DFT results

tetragonal Be5 Ca1 N4 (I-4) was studied in a learned potential, harmonic, on a structure that the potential relaxed and DFT didn't, where its wavenumber of the lowest-lying q = 0 optical phonon computed with an ML potential (negative for an unstable mode) equals 203 1/cm, its ω_max(Γ) (MLIP, no LO-TO splitting) equals 952 1/cm, its lowest vibrational wavenumber among modes that double the unit cell (machine-learned force field, negative when imaginary) equals 155 1/cm, its wavenumber of the largest imaginary mode from a machine-learned force field (written as negative, 0 if absent) equals 0 1/cm, its MLIP maximum phonon frequency equals 1068 1/cm and its average phonon frequency from a machine-learning interatomic potential equals 571 1/cm.
monoclinic P5 Sr1 (P21) was studied in r²SCAN shifted to the HSE06 gap, where its calculated absorption threshold measured from the band-gap energy equals 0.13 eV, its photon energy hν at the 10 per micron onset of direct absorption equals 1.78 eV, its direct-transition absorption coefficient α(589 nm) equals 15 per μm and its ideal solar cell efficiency η (thickness L = 0.5 μm, direct absorption) equals 28.2 %.